compound & symmetry & method & net magnetic moment [μB per formula unit] \\
\hline
FeRhB & Cmcm & DFT-r2SCAN & 2.98 \\